Computed values

Compound, Space group, Method, Remark, Result
BaCo₂GeO₆, "I4/mmm, No. 139", r2SCAN+U, -, unit cell volume 544.0 Å³; number of atoms in the cell 40
beta-tin nitride, -, PET-OMAD-S (machine-learned potential), -, conventional cell volume 232.3 Å³; number of formula units Z 2; volume per atom 16.59 Å³
ScAg₃Sb₂ (scandium silver antimonide), "P4mm, No. 99", r2SCAN+rVV10, -, unit cell volume 254.6 Å³; number of atoms in the cell 12; volume per atom 21.22 Å³
B2 NiAl, Pm-3m, GGA-PBEsol, -, cell volume 23.46 Å³; number of formula units Z 1
AgInSi2As4, I-4, r2SCAN+rVV10, -, volume of the unit cell 372.6 Å³; number of formula units Z 2
LuCuS2, P21/c, r²SCAN, -, cell volume V 284.8 Å³; number of atoms in the cell 16; volume per atom 17.80 Å³
VBrCl, "P3m1, No. 156", r2SCAN+rVV10, -, volume of the conventional unit cell (Z = 1) 69.27 Å³
Zr₃TiN (zirconium titanium nitride), "Pm-3m, No. 221", r²SCAN, -, volume of the unit cell 91.45 Å³; number of atoms in the cell 5
InGa₅As₅Sb, "P3m1, No. 156", LDA, -, conventional cell volume 287.3 Å³; number of formula units Z 1
Ag₄SrSb₂ (silver strontium antimonide), "R-3m, No. 166", r²SCAN, -, "volume of the unit cell (hexagonal axes, 21 atoms) 495.0 Å³; volume per atom 23.57 Å³"
MgCd₃Se₄ (magnesium cadmium selenide), "Amm2, No. 38", revPBE, -, unit-cell volume 479.4 Å³; number of formula units Z 2
Li₃Au₂F₅ (lithium gold fluoride), "Immm, No. 71", PET-MAD-S 1.6 (machine-learned potential), doubtful: it relaxed to a cell whose proportions differ from the given one's by over 8%, conventional cell volume (Z = 2) 208.7 Å³
MgCd₃Zn₂Te₂S₄, "Cm, No. 8", GGA-PBEsol, -, unit cell volume (Z = 2) 603.8 Å³
Rb2AuCl, P4/mmm, PET-OMat-S (machine-learned potential), -, cell volume (4 atoms) 138.2 Å³; volume per atom 34.56 Å³
Ni₆GaSi (nickel gallium silicide), "P4/mmm, No. 123", LDA, -, unit cell volume 83.01 Å³; number of formula units Z 1
Ta₃WN₄ (tantalum tungsten nitride), "P-6m2, No. 187", PET-OMat-S (machine-learned potential), -, volume of the conventional unit cell 86.57 Å³; number of atoms in the cell 8
Nb, Im-3m, LAK, -, unit-cell volume (2 atoms) 37.98 Å³
La3B2C2N2, C2/m, GGA-PBEsol, -, volume of the unit cell (Z = 2) 275.2 Å³; volume per atom 15.29 Å³
ordered Na₁.₅Li₀.₅ZrSe₃, "C2/m, No. 12", r²SCAN, -, cell volume V (24 atoms) 557.8 Å³
MoWPt3Au3, I4mm, GGA-PBE, -, unit cell volume 528.6 Å³; number of atoms in the cell 32
SbBr₄Cl, "P-1, No. 2", r2SCAN+D4, -, unit cell volume 384.4 Å³; number of atoms in the cell 12
AlIrSe₃ (aluminum iridium selenide), "R-3, No. 148", r2SCAN+rVV10, -, "volume of the unit cell (hexagonal axes, Z = 6) 593.7 Å³"
samarium, "R-3m, No. 166", GGA-PBE, -, cell volume V (hexagonal axes) 345.9 Å³; number of atoms in the cell 9
MgZnSnO₄ (magnesium zinc tin oxide), "P4₁22, No. 91", r²SCAN, -, conventional cell volume 320.6 Å³; number of formula units Z 4; volume per atom 11.45 Å³
Li₂Y₂FeS₅ (lithium yttrium iron sulfide), "P2₁/m, No. 11", r²SCAN, -, cell volume (Z = 2) 419.2 Å³; volume per atom 20.96 Å³
Hf₄Pt₃Au intermetallic, "Pm, No. 6", HSE, -, cell volume (8 atoms) 151.7 Å³
Sb6SSe3Te5, Cm, SevenNet-0+D3(BJ) (machine-learned potential), -, unit cell volume (Z = 2) 864.8 Å³
Ba₂LuAgO₃Te, "P4/nmm, No. 129", SCAN, -, volume of the unit cell (16 atoms) 333.0 Å³
AgZnAlO3, P1, r²SCAN, -, unit cell volume 881.4 Å³; number of atoms in the cell 78
Pb2TeS, P4/mmm, PET-OMAD-S (machine-learned potential), -, volume of the unit cell 119.9 Å³; number of formula units Z 1; volume per atom 29.97 Å³
Ti2Al3Ag3, Pm, r²SCAN, "doubtful: the cells may differ in a second way, such as a distortion that only some of them made, so their differences needn't come from the stated change", cell volume V 131.5 Å³; number of formula units Z 1
SnGeSc₄Te₈, "C222, No. 21", GGA-PBE, -, cell volume 847.0 Å³; number of formula units Z 2